First-principles data

1T-GeS<sub>2</sub> [P-3m1], carriers: electrons by a thermal average over PBEsol's bands (fitted to HSE06's) → electron conductivity effective mass (HSE06) 0.360 m₀
zinc blende MgSe by a thermal average over PBEsol's bands (fitted to HSE06's) → electron conductivity effective mass (HSE06) 0.218 m₀